ZrSn2Te6 (space group R-3) was studied in SCAN+rVV10, where its ΔEf equals -0.30 eV atom⁻¹.

A random alloy of PbTe0.371Se0.629 (space group Fm-3m) was studied in r2SCAN+rVV10, where its ΔEf equals -0.59 eV atom⁻¹.